SevenNet-l3i5 (machine-learned potential) predicts that HfRhSi (Pnma) has a unit cell volume (12 atoms) of 191.0 Å³ and a volume per atom of 15.92 Å³.
r2SCAN gives K6CdP2Te (R-3m) a unit cell volume (hexagonal axes, Z = 3) of 1164 Å³.
PBEsol gives ordered SnS0.5Se0.5Te (P2) a unit cell volume (12 atoms) of 364.7 Å³.
HSE06 gives Mo2Sn3Ge (Fmm2) a unit cell volume of 467.1 Å³ and a number of formula units Z of 4.
r2SCAN predicts that Pd(PO4)(OH) (P-1) has a unit cell volume (16 atoms) of 166.7 Å³.
r2SCAN+SOC predicts that BaCa4Mg (P4/mmm) has a unit cell volume of 256.7 Å³ and a number of atoms in the cell of 6.
r2SCAN gives BiB3O6 (P3c1) a unit cell volume of 339.0 Å³ and a number of atoms in the cell of 20.
r2SCAN+D4 gives N2IO6Br (P1) a unit cell volume of 182.4 Å³ and a number of formula units Z of 1.
HSE03 gives Cu2Au2Ag (C2/c) a unit cell volume of 310.5 Å³ and a number of formula units Z of 4.
r2SCAN predicts that BaCu2Si2 (P4/nmm) has a unit cell volume (Z = 2) of 194.1 Å³ and a volume per atom of 19.41 Å³.
PBEsol predicts that Cd2SnS4 (I-4) has a unit cell volume (14 atoms) of 346.6 Å³.
PET-OMat-S (machine-learned potential) gives NiAu4Cu3 (Pmmm) a unit cell volume (8 atoms) of 117.7 Å³.
PBEsol gives Ru2CuAl6 (C2/m) a unit cell volume of 247.9 Å³ and a number of atoms in the cell of 18.
MACE-MPA-0 (machine-learned potential) predicts that Ba2CoNiSb2 (P-6m2) has a unit cell volume (Z = 1) of 173.8 Å³.
optB86b-vdW gives TaPSe (Immm) a unit cell volume (12 atoms) of 209.6 Å³ and a volume per atom of 17.47 Å³.
LAK predicts that NdB6 (Pm-3m) has a unit cell volume (Z = 1) of 71.12 Å³ and a volume per atom of 10.16 Å³.
PET-MAD-S 1.6 (machine-learned potential) gives BaAsH (R3m) a unit cell volume (hexagonal axes, Z = 3) of 234.0 Å³ and a volume per atom of 26.00 Å³.
r2SCAN gives ScIr3C (Pm-3m) a unit cell volume of 69.35 Å³ and a number of formula units Z of 1.
PBEsol gives alpha-Sc a unit cell volume of 47.27 Å³ and a number of atoms in the cell of 2.
PBEsol gives Nb3Ag (Pm-3n) a unit cell volume of 139.0 Å³ and a number of atoms in the cell of 8.
r2SCAN gives h-MgO (P63/mmc) a unit cell volume (4 atoms) of 43.76 Å³.
PBEsol gives ZrPt2Zn (P4/mmm) a unit cell volume of 64.05 Å³ and a number of atoms in the cell of 4.
WC predicts that YP (Cmcm) has a unit cell volume (8 atoms) of 169.1 Å³.
r2SCAN+SOC gives Al5P3BiSb (R3m) a unit cell volume (hexagonal axes, Z = 3) of 726.7 Å³ and a volume per atom of 24.22 Å³.